- tetragonal erbium orthophosphate, point defect Ca$_\text{Er}$, in the growth that favours it most: r2SCAN with HSE06 band edges (remark: further charges may be stable) defect formation energy of the 0 charge state for E$_F$ at the valence band edge 1.67 eV, defect formation energy of the -1 charge state for E$_F$ at the valence band edge 2.87 eV
- MgBeSi2P4 [I-4], Be vacancy, in the growth that favours it most: r2SCAN with HSE06 band edges defect formation energy of the +4 charge state for E$_F$ at the valence band edge 1.06 eV, defect formation energy of the +3 charge state for E$_F$ at the valence band edge 0.93 eV, defect formation energy of the +2 charge state for E$_F$ at the valence band edge 0.91 eV, defect formation energy of the +1 charge state for E$_F$ at the valence band edge 1.54 eV, defect formation energy of the -1 charge state for E$_F$ at the valence band edge 2.82 eV, defect formation energy of the -2 charge state for E$_F$ at the valence band edge 3.97 eV
- ordered AgInTe$_{1.5}$S$_{0.5}$ [#5], point defect Sn$_\text{In}$, in the growth that favours it most: r2SCAN+rVV10 with HSE06 band edges defect formation energy of the +1 charge state for E$_F$ at the valence band edge -0.07 eV, defect formation energy of the 0 charge state for E$_F$ at the valence band edge 0.82 eV, defect formation energy of the -1 charge state for E$_F$ at the valence band edge 1.85 eV
- tetragonal AlInSb2 [P-4m2], dysprosium substitutional on indium, at the chemical potential limit most favorable to the defect: r2SCAN+rVV10 with HSE06 band edges defect formation energy of the 0 charge state for E$_F$ at the valence band edge 1.88 eV, defect formation energy of the -1 charge state for E$_F$ at the valence band edge 3.49 eV, defect formation energy of the -2 charge state for E$_F$ at the valence band edge 5.29 eV
- Cu$_2$HgSiSe$_3$S [#8], point defect Mg$_\text{Cu}$, in the growth that favours it most: r2SCAN with HSE06 band edges defect formation energy of the +1 charge state for E$_F$ at the valence band edge 0.00 eV, defect formation energy of the 0 charge state for E$_F$ at the valence band edge 1.07 eV
- TiSi$_2$O$_6$ [#15], point defect Al$_\text{Si}$, in the growth that favours it most: r2SCAN with HSE06 band edges (remark: further charges may be stable) defect formation energy of the 0 charge state for E$_F$ at the valence band edge 2.02 eV, defect formation energy of the -1 charge state for E$_F$ at the valence band edge 3.61 eV
- IGZO [#160], point defect Y$_\text{Ga}$, in the growth that favours it most: r2SCAN with HSE06 band edges defect formation energy of the 0 charge state for E$_F$ at the valence band edge 1.20 eV
- ordered CdSe$_{0.25}$S$_{0.75}$ [#31], point defect F$_\text{S}$, site 2a at 0 0.83 0.11, in the growth that favours it most: r2SCAN+rVV10 with HSE06 band edges (remark: further charges may be stable) defect formation energy of the +1 charge state for E$_F$ at the valence band edge -0.49 eV, defect formation energy of the -1 charge state for E$_F$ at the valence band edge 3.32 eV